Simulation summary

## BeHg₂Te₃ (Cmc2₁), mobile holes (h⁺)
r2SCAN with spin–orbit coupling results
remark: The undoped crystal's own electrons and holes change the coefficient by 10 μV/K or more up to 10¹⁸ per cm³ at 900 K, and the second set's often at heavier doping and lower temperature too. Those values hang on the gap, and on giving electrons and holes the same relaxation time. r2SCAN usually makes a gap too narrow. HSE06 gives these bands a gap of 0.93 eV
S (900 K, doping 1e+18 cm⁻³): 237 μV/K
S (900 K, doping 1e+19 cm⁻³): 372 μV/K
S (900 K, doping 1e+20 cm⁻³): 201 μV/K
S (900 K, doping 1e+21 cm⁻³): 68 μV/K

## 2H-aluminum nitride, mobile holes (h⁺)
HSE06 with spin–orbit coupling results
S (900 K, doping 1e+18 cm⁻³): 732 μV/K
S (900 K, doping 1e+19 cm⁻³): 534 μV/K
S (900 K, doping 1e+20 cm⁻³): 341 μV/K
S (900 K, doping 1e+21 cm⁻³): 185 μV/K

## Cd₂HgSSe₂ (Cmc2₁), conduction electrons
HSE06 with spin–orbit coupling results
S (900 K, doping 1e+18 cm⁻³): -353 μV/K
S (900 K, doping 1e+19 cm⁻³): -172 μV/K

## O₆ScY₃ (Cmc2₁), conduction electrons
HSE06 with spin–orbit coupling results
S (900 K, doping 1e+18 cm⁻³): -766 μV/K
S (900 K, doping 1e+19 cm⁻³): -568 μV/K
S (900 K, doping 1e+20 cm⁻³): -369 μV/K
S (900 K, doping 1e+21 cm⁻³): -170 μV/K

## AgGeSc (P6̄2m), mobile holes (h⁺)
r2SCAN with spin–orbit coupling results
remark: The undoped crystal's own electrons and holes change the coefficient by 10 μV/K or more up to 10²⁰ per cm³ at 300 K, up to 10²¹ at 600 K and up to 10²¹ at 900 K, and the second set's often at heavier doping and lower temperature too. Those values, of which some even have their sign reversed, hang on the overlap, and on giving electrons and holes the same relaxation time. r2SCAN can close a real gap. HSE06 gives these bands no gap
S (900 K, doping 1e+18 cm⁻³): 12 μV/K
S (900 K, doping 1e+19 cm⁻³): 12 μV/K
S (900 K, doping 1e+20 cm⁻³): 17 μV/K
S (900 K, doping 1e+21 cm⁻³): 56 μV/K

## AgCuHgSe₄Si (I4̄), mobile holes (h⁺)
HSE06 with spin–orbit coupling results
S (900 K, doping 1e+18 cm⁻³): 423 μV/K
S (900 K, doping 1e+19 cm⁻³): 540 μV/K
S (900 K, doping 1e+20 cm⁻³): 350 μV/K
S (900 K, doping 1e+21 cm⁻³): 179 μV/K

## Ba₂GaInO₅ (Imma), mobile holes (h⁺)
r2SCAN with spin–orbit coupling results
S (900 K, doping 1e+18 cm⁻³): 630 μV/K
S (900 K, doping 1e+19 cm⁻³): 432 μV/K
S (900 K, doping 1e+20 cm⁻³): 234 μV/K
S (900 K, doping 1e+21 cm⁻³): 61 μV/K

## germania (Ama2), conduction electrons
HSE06 with spin–orbit coupling results
S (900 K, doping 1e+18 cm⁻³): -544 μV/K
S (900 K, doping 1e+19 cm⁻³): -347 μV/K
S (900 K, doping 1e+20 cm⁻³): -164 μV/K

## ordered Cd₀.₅Zn₀.₅Se (I4̄2d), conduction electrons
HSE06 with spin–orbit coupling results
S (900 K, doping 1e+18 cm⁻³): -376 μV/K
S (900 K, doping 1e+19 cm⁻³): -190 μV/K
S (900 K, doping 1e+20 cm⁻³): -64 μV/K

## α-P3N5 (C2/c), electrons
r2SCAN with spin–orbit coupling results
S (900 K, doping 1e+18 cm⁻³): -724 μV/K
S (900 K, doping 1e+19 cm⁻³): -526 μV/K
S (900 K, doping 1e+20 cm⁻³): -328 μV/K
S (900 K, doping 1e+21 cm⁻³): -133 μV/K

## C40 tungsten disilicide, mobile holes (h⁺)
HSE06 with spin–orbit coupling results
S (900 K, doping 1e+18 cm⁻³): 12 μV/K
S (900 K, doping 1e+19 cm⁻³): 127 μV/K
S (900 K, doping 1e+20 cm⁻³): 253 μV/K
S (900 K, doping 1e+21 cm⁻³): 117 μV/K

## Bi₂OSe₂ (Cmc2₁), mobile holes (h⁺)
r2SCAN with spin–orbit coupling results
remark: The undoped crystal's own electrons and holes change the coefficient by 10 μV/K or more up to 10¹⁸ per cm³ at 600 K and up to 10¹⁹ at 900 K, and the second set's often at heavier doping and lower temperature too. Those values, of which some even have their sign reversed, hang on the gap, and on giving electrons and holes the same relaxation time. r2SCAN usually makes a gap too narrow. HSE06 gives these bands a gap of 0.79 eV
S (900 K, doping 1e+18 cm⁻³): -15 μV/K
S (900 K, doping 1e+19 cm⁻³): 421 μV/K
S (900 K, doping 1e+20 cm⁻³): 281 μV/K
S (900 K, doping 1e+21 cm⁻³): 130 μV/K

## Cd₃O₂S (Cc), mobile holes (h⁺)
r2SCAN with spin–orbit coupling results
remark: The undoped crystal's own electrons and holes change the coefficient by 10 μV/K or more up to 10¹⁹ per cm³ at 600 K and up to 10²⁰ at 900 K, and the second set's often at heavier doping and lower temperature too. Those values, of which some even have their sign reversed, hang on the gap, and on giving electrons and holes the same relaxation time. r2SCAN usually makes a gap too narrow. HSE06 gives these bands a gap of 1.14 eV
S (900 K, doping 1e+18 cm⁻³): -191 μV/K
S (900 K, doping 1e+19 cm⁻³): 32 μV/K
S (900 K, doping 1e+20 cm⁻³): 359 μV/K
S (900 K, doping 1e+21 cm⁻³): 193 μV/K

## SrTeO4 (Pbcn), holes
HSE06 with spin–orbit coupling results
S (900 K, doping 1e+18 cm⁻³): 838 μV/K
S (900 K, doping 1e+19 cm⁻³): 640 μV/K
S (900 K, doping 1e+20 cm⁻³): 442 μV/K
S (900 K, doping 1e+21 cm⁻³): 243 μV/K

## BBaLiS₃ (P2₁/c), conduction electrons
r2SCAN with spin–orbit coupling results
S (900 K, doping 1e+18 cm⁻³): -615 μV/K
S (900 K, doping 1e+19 cm⁻³): -417 μV/K
S (900 K, doping 1e+20 cm⁻³): -227 μV/K
S (900 K, doping 1e+21 cm⁻³): -89 μV/K

## AgCuGeTe₄Zn (I4̄), mobile holes (h⁺)
HSE06 with spin–orbit coupling results
S (900 K, doping 1e+18 cm⁻³): -48 μV/K
S (900 K, doping 1e+19 cm⁻³): 36 μV/K
S (900 K, doping 1e+20 cm⁻³): 187 μV/K
S (900 K, doping 1e+21 cm⁻³): 85 μV/K